Simulation summary

At the DFT-HSE06 level, monoclinic Ca7ZnV8O16 (C2/m) shows a cell volume (64 atoms) of 726.4 Å³.
At the PET-OMat-S (machine-learned potential) level, tetragonal ZrWO5 (I4mm) shows a cell volume (Z = 2) of 282.0 Å³.
At the DFT-PBEsol level, CrRuFeGa (F-43m) shows a cell volume of 194.8 Å³ and a number of formula units Z of 4.
According to DFT-r2SCAN, cubic K4Ba4Hg4Bi3Sb (P-43m) has a cell volume (Z = 1) of 589.7 Å³ and a volume per atom of 36.86 Å³.
According to DFT-PBEsol, ZrZn2 (P63/mmc) has a cell volume of 98.75 Å³, a number of formula units Z of 2 and a volume per atom of 16.46 Å³.
At the DFT-PBE level, tetragonal Ta4CBr (P4mm) shows a cell volume of 103.9 Å³ and a number of atoms in the cell of 6.
According to DFT-PBEsol, Zr2AuNiCu2In2 (P-4m2) has a cell volume (Z = 1) of 132.2 Å³.
At the r2SCAN+rVV10 level, rhombohedral SnGeSb2S5 (R3m) shows a cell volume (hexagonal axes) of 654.1 Å³ and a number of formula units Z of 3.
At the DFT-r2SCAN level, Ti2VGa (F-43m) shows a cell volume (Z = 4) of 255.2 Å³ and a volume per atom of 15.95 Å³.
According to DFT-PBEsol, rhombohedral In4Ga3N2As5 (R3m) has a cell volume (hexagonal axes) of 929.3 Å³ and a number of atoms in the cell of 42.
According to vdW-DF-C09, monoclinic Sn2TiS4Se2 (C2/m) has a cell volume of 406.7 Å³ and a number of atoms in the cell of 18.
At the HISS level, Nb3CuAg (I4mm) shows a cell volume of 166.3 Å³, a number of formula units Z of 2 and a volume per atom of 16.63 Å³.
According to r2SCAN+rVV10, Y4SiTe3 (P2/c) has a cell volume of 451.2 Å³ and a number of atoms in the cell of 16.
According to DFT-r2SCAN, cubic CsXeF7 (P2_13) has a cell volume of 618.5 Å³ and a number of atoms in the cell of 36.
According to DFT-PBEsol, cubic Pb3SiO (Pm-3m) has a cell volume of 117.8 Å³ and a number of formula units Z of 1.
At the r2SCAN+rVV10 level, trigonal AgScS2 (P-3m1) shows a cell volume (Z = 1) of 75.88 Å³.
According to DFT-PBE, Ga3Al3Sb3Bi2As (Cm) has a cell volume (24 atoms) of 717.7 Å³.
According to DFT-r2SCAN, trigonal Ba3MgSi2O8 (P-3m1) has a cell volume (Z = 1) of 198.8 Å³.
At the DFT-r2SCAN level, rhombohedral CaY7Ag2Si6As4 (R3m) shows a cell volume (hexagonal axes, 60 atoms) of 1324 Å³ and a volume per atom of 22.07 Å³.
At the PET-OMAD-S (machine-learned potential) level, monoclinic W2Ti2Si3Ge (Pm) shows a cell volume (8 atoms) of 118.8 Å³ and a volume per atom of 14.85 Å³.
According to DFT-r2SCAN, BaMg2Zr2O7 (I4/mmm) has a cell volume of 308.6 Å³ and a number of atoms in the cell of 24.
According to DFT-PBEsol, Pt8SiGe3 (I4/mmm) has a cell volume of 387.3 Å³ and a number of formula units Z of 2.
At the PBE+U level, TlCrOF3 (P21) shows a cell volume of 185.0 Å³ and a number of formula units Z of 2.
According to r2SCANh, Sr2Si5N8 (Pmn21) has a cell volume (30 atoms) of 361.8 Å³.